First-principles data

Calculations on BiHNa₄ [Cmc2₁] with r2SCAN with independent particles and r2SCAN's gap, at long wavelengths yield a long-wavelength birefringence in the independent-particle approximation of 0.045 and a zero-frequency IPA refractive index n(0) of 2.81.
Calculations on F₁₀Na₄Sn₃ [C2/c] with r2SCAN with independent particles and HSE06's gap, at long wavelengths yield a long-wavelength birefringence in the independent-particle approximation of 0.049 and a zero-frequency IPA refractive index n(0) of 1.59.